Calculated properties

formula & space group & method & remark & result \\
\hline
Hg2CdSe3 & Cc & r²SCAN & - & cell volume V 702.7 Å³; number of atoms in the cell 24; volume per atom 29.28 Å³ \\
SO3 & Pnma & GGA-PBEsol & doubtful & unit-cell volume (16 atoms) 173.5 Å³ \\